Calculated properties

| compound | space group | functional | result |
|---|---|---|---|
| Pd$_2$Zn$_3$ | R-3m | r2SCAN | V$_{zz}$(Pd) -6.00 ×10²¹ V/m²; η of the EFG at Pd 0.00; abs(C$_Q$) for Pd 95.7 MHz; highest nuclear quadrupole resonance frequency of palladium 28.7 MHz |
| Ti$_4$PS$_5$ | C2/m | r2SCAN | V$_{zz}$(P) -0.33 ×10²¹ V/m²; η of the EFG at P 0.89 |
| Cs$_3$SbS$_4$ | Pnma | r2SCAN+rVV10 | V$_{zz}$(Sb) -2.15 ×10²¹ V/m²; η of the EFG at Sb 0.77; abs(C$_Q$) for Sb 28.2 MHz; highest nuclear quadrupole resonance frequency of antimony 7.75 MHz |
| Mg2PtAu | P4/mmm | r2SCAN | V$_{zz}$(Mg) -0.78 ×10²¹ V/m²; η of the EFG at Mg 0.59; abs(C$_Q$) for Mg 3.74 MHz; highest nuclear quadrupole resonance frequency of magnesium 1.06 MHz |